Simulation summary

BeGeAsP (Cc) by HSE06 => unit cell volume 296.2 Å³, number of atoms in the cell 16
orthorhombic Na7AsS2 (#63) by HSE06+D3 => unit cell volume (40 atoms) 834.8 Å³, volume per atom 20.87 Å³
beta-Li3N (#194) by r2SCAN => unit cell volume 67.48 Å³, number of atoms in the cell 8, volume per atom 8.435 Å³
rhombohedral ordered K2S0.5Te0.5 (#166) by r2SCAN => unit cell volume (hexagonal axes, 18 atoms) 712.3 Å³
rhombohedral PdRe3Si4 (#146) by r2SCAN => unit cell volume (hexagonal axes) 327.6 Å³, number of atoms in the cell 24
Y3TiSn2N2 (P3m1) by PET-OMat-S (machine-learned potential) => unit cell volume (8 atoms) 153.1 Å³
tetragonal Mo5AgBa4O20 (#88) by r2SCAN+U => unit cell volume (120 atoms) 1914 Å³
tetragonal Ga2Au2La (#139) by r2SCAN => unit cell volume 208.8 Å³, number of formula units Z 2
rhombohedral Ir2Si (#166) by r2SCAN => unit cell volume (hexagonal axes) 266.0 Å³, number of atoms in the cell 18
tetragonal AlCuMo (#129) by r2SCAN+SOC => unit cell volume (6 atoms) 84.14 Å³, volume per atom 14.02 Å³
AlGaTe5 (I-4) by TM => unit cell volume (Z = 2) 422.7 Å³
tetragonal La5PTe4 (#139) by r2SCAN+rVV10 => unit cell volume (20 atoms) 649.8 Å³